AgSnGaF6 (P3, #143), +3% isotropic strain within the (0001) plane by r²SCAN (remark: doubtful: two programs disagree under PBEsol) => lattice parameter c 4.446 angstrom, nearest-neighbor distance averaged over all atoms 2.021 angstrom, longest Ag bond length in the first coordination shell 2.601 angstrom
Zr2N2O (I4/mmm, #139), +3% isotropic strain within the (100) plane by PBEsol => lattice parameter c 11.35 angstrom, density 4.206 g cm⁻³, nearest-neighbor distance averaged over all atoms 2.049 angstrom, minimum first-shell distance around N 2.137 angstrom, longest N bond length in the first coordination shell 2.187 angstrom, relative change in the (100) interplanar spacing -4.020 %
NiAs-type NbS, +3% isotropic strain within the (10-10) plane by r²SCAN => lattice parameter c 6.827 angstrom, density 6.455 g cm⁻³, nearest-neighbor distance averaged over all atoms 2.549 angstrom, minimum first-shell distance around Nb 2.549 angstrom, longest Nb bond length in the first coordination shell 2.564 angstrom, relative change in the (10-10) interplanar spacing -2.924 %; vs measured: unstrained NbS (NiAs type, P63/mmc): a = 3.32, c = 6.46 Å
Mn4NiAl5 (P4/mmm, #123), -1% isotropic strain within the (100) plane by r²SCAN => lattice parameter c 17.29 angstrom, density 5.330 g cm⁻³, nearest-neighbor distance averaged over all atoms 2.574 angstrom, minimum first-shell distance around Al 2.468 angstrom, longest Al bond length in the first coordination shell 2.749 angstrom, relative change in the (100) interplanar spacing 0.446 %
Ag9Cu (P4/m), +3% biaxial strain in the (100) plane by r²SCAN => lattice parameter c 4.164 angstrom, density 10.11 g cm⁻³, nearest-neighbor distance averaged over all atoms 2.798 angstrom, minimum first-shell distance around Ag 2.773 angstrom, longest Ag bond length in the first coordination shell 3.011 angstrom, relative change in the (100) interplanar spacing -4.417 %